Computed values

HISS predicts that rhombohedral BaO6SrTe2 (space group No. 148) has a calculated band-gap energy of 5.60 eV.

r2SCAN+U gives orthorhombic perovskite NdO3Ti a modulus of rigidity of 68.0 GPa, a Young modulus of 181 GPa, a Poisson's ratio of 0.33, a volumetric mass density of 6.46 g cm⁻³, a K of 182 GPa and an elastic anisotropy (universal index) of 0.35.

r²SCAN predicts that hexagonal AgBaMg3 (space group No. 194) has a modulus of the magnesium nuclear quadrupole coupling e²Qq/h of 5.99 MHz and a highest nuclear quadrupole resonance frequency of magnesium of 1.66 MHz.

HSE predicts that double perovskite LaMgNaO6W (space group No. 12) has a calculated smallest direct gap of 4.75 eV, a calculated band gap in the presence of spin-orbit coupling of 4.65 eV, a volumetric mass density of 6.45 g cm⁻³ and an energy relative to the most stable decomposition products of -7 meV atom⁻¹.

r2SCAN+U predicts that orthorhombic Ni4O5Zn (space group No. 71) has a largest sphere-integrated spin magnetic moment of 1.67 μB.

DD-RSH-CAM predicts that a vacant N site in tetragonal CN2Zn (space group No. 122) (remark: further charges may be stable) has a (+/-) transition level above the valence band of 4.35 eV, a (+/-) transition level below the conduction band of 1.95 eV, a (-/2-) double acceptor level above the valence band of 6.14 eV and a (-/2-) double acceptor level below the conduction band of 0.16 eV.

r2SCAN shifted to the HSE06 gap predicts that monoclinic Al2S3 (space group No. 9) has a photon energy at which the direct absorption coefficient reaches 1 μm⁻¹ of 4.13 eV, a calculated energy difference ΔE (absorption onset minus band gap) of 0.14 eV, a photon energy at which the direct absorption coefficient reaches 10 μm⁻¹ of 5.04 eV, an α at 589 nm (direct transitions only) of 0.00 per μm and an ideal solar cell efficiency for a 0.5 μm thick absorber with direct absorption only of 0.0 %.

r2SCAN+rVV10 predicts that P-3m1 Ge2As2Te5(0001) on top of P63/mmc WS2(0001) has a separation work of 0.282 J/m^2, a shortest nearest-neighbor distance across the interface of 3.55 Å and a potential step due to the interface dipole of -0.0524 eV.

r2SCAN+rVV10 gives ilmenite-type TlSbO3 (space group R-3) a bulk modulus B of 44 GPa.

r2SCAN + SOC predicts that tetragonal InTi2V (space group No. 123) has a mL(Ti) with spins along the c direction of -0.005 μB, a mL(V) with spins along the c direction of -0.016 μB and a mL(V) with spins along the a direction of -0.019 μB.

r2SCAN+U gives trigonal Ag2FeO4Sc (space group No. 164) a bulk/shear modulus ratio of 3.59, a compressional wave velocity of 5.68 km s⁻¹, a transverse speed of sound of 2.56 km s⁻¹, an average sound speed v_avg of 2.89 km s⁻¹, a T_Debye of 364 K and a minimum phonon thermal conductivity of 1.1 W/mK.

AM05 predicts that SrAg3Al2 (space group P6/mmm) (+3% uniaxial strain along [0001], other dimensions held) has a DOS near EF (about ±0.2 eV) of 0.456 states/eV per atom and an applied uniaxial stress (σ > 0 for tension) of 3.833 GPa.